First-principles data

Within DFT-r2SCAN, Sr2Rh3PtSb4 [P-4m2] is found to have a density ρ of 8.64 g/cc.
AlNb(PO4)2(SO4) [Cc, no. 9] was studied in DFT-r2SCAN, where its density ρ equals 2.99 g/cc.
Within DFT-r2SCAN, Tm2Mo3Si4 [P21/c, no. 14] is found to have a density ρ of 8.32 g/cc, an E_compound − E_competing phases of 7 meV atom⁻¹ and a DOS at EF of 0.29 per eV per atom.
Within r2SCAN+rVV10, glassy Si0.85B0.15O0.32N1.07 (remark: a learned potential made the glass) is found to have a density ρ of 2.838 g/cc, a modulus of elasticity of 205.218 GPa, an average coordination number of the cations of 3.871, an average distance between bonded atoms of 1.691 Å and a ΔEf of -1.389 eV per atom.
Within DFT-r2SCAN, BaZnAuGa2 [Imm2, no. 44] is found to have a density ρ of 7.997 g/cc, a mean nearest-neighbour distance of 2.802 Å, a lattice parameter a of 4.505 Å, a lattice constant b of 4.541 Å, a c-axis lattice parameter of 10.94 Å and a ⟨d⟩ from the Zn site to its 4 NNs of 2.656 Å.
Within r2SCAN+rVV10, glassy 77Al2O3-23Y2O3 (mol%) (remark: a learned potential made the glass) is found to have a density ρ of 3.658 g/cc, a modulus of elasticity of 131.059 GPa, an average coordination number of the cations of 4.933, an average distance between bonded atoms of 1.951 Å and a ΔEf of -3.375 eV per atom.
Within r2SCAN+rVV10, glassy 67.4SiO2-22.1CaO-5.5Al2O3-5Na2O (mol%) (remark: a learned potential made the glass) is found to have a density ρ of 2.623 g/cc, a modulus of elasticity of 71.907 GPa, an average coordination number of the cations of 4.602, an average distance between bonded atoms of 1.941 Å and a ΔEf of -3.052 eV per atom.
Cu6Ga [R-3m, no. 166] was studied in DFT-r2SCAN, where its density ρ equals 9.013 g/cc, its mean nearest-neighbour distance equals 2.467 Å, its lattice parameter a equals 4.063 Å, its c-axis lattice parameter equals 17.43 Å and its ⟨d⟩ from the Ga site to its 14 NNs equals 2.663 Å.